We ran DFT (PBEsol) on Cs4HgP2 (R-3m) and found that its formation energy is -0.39 eV per atom.
We ran r2SCAN+rVV10 on caesium selenocyanate (Pnma) and found that its electrons per atom (filled shells, Se 4p) is 4.4 and its band centre from the valence band top (filled shells, Se 4p) is -1.45 eV.
We ran DFT (r2SCAN) on Sr3Al3NbSi2O14 (P321) and found that its energy above hull is 0.0 meV/atom, its cohesive energy is 6.40 eV/atom and its density is 4.05 g/cm³.
We ran hybrid DFT (HSE06) on AlB2-type scandium diboride (-1.5% uniaxial strain along [0001]) and found that its calculated band gap is 0.00 eV. Experiment gives unstrained ScB2 (P6/mmm) a band gap of 0 eV (a metal, no gap).
When CaYMgAg (P4mm) is calculated with DFT (r2SCAN), the absorption of a small sphere in water (400 to 700 nm) is 31 μm²/μm³ and the absorption of a small sphere in water (700 to 1350 nm) is 7.3 μm²/μm³.
When Ag2CdGeTe2Se2 (Fmm2) is calculated with HSE06+SOC, the undoped carriers of each sign (300 K) is 7.7e+14 per cm³, the undoped carriers of each sign (600 K) is 1.7e+17 per cm³ and the undoped carriers of each sign (900 K) is 1.6e+18 per cm³.
When molybdic anhydride (Pc) is calculated with r2SCAN+U, the bulk modulus is 35 GPa.
When RhCo3Zn4 (P4/mmm) is calculated with hybrid DFT (HSE06) (remark: doubtful: the cell isn't fully relaxed), the formation energy is -0.22 eV per atom.
We ran DFT (r2SCAN) on La2ScPt4Ga3 (P-4m2) and found that its electrons per atom (filled shells, La 5d) is 2.1, its band centre from the Fermi level (filled shells, La 5d) is -2.71 eV, its electrons per atom (filled shells, La 4f) is 0.2, its band centre from the Fermi level (filled shells, La 4f) is -2.21 eV, its electrons per atom (filled shells, Sc 3d) is 1.8 and its band centre from the Fermi level (filled shells, Sc 3d) is -2.47 eV.
When LiMnScCl6 (P-31c) is calculated with hybrid DFT (HSE06), the calculated band gap is 4.82 eV.
We ran DFT (r2SCAN) on SnMnS3 (P21/m) (on the lattice of CoMnS3) and found that its net magnetic moment is 0.21 μB per atom.
We ran r2SCAN+rVV10 with HSE06 band edges on the magnesium self-interstitial in MgZnTe2 (P-4m2) (in the growth that favours it most) and found that its formation energy with Fermi level at valence band top (charge +2) is -0.85 eV.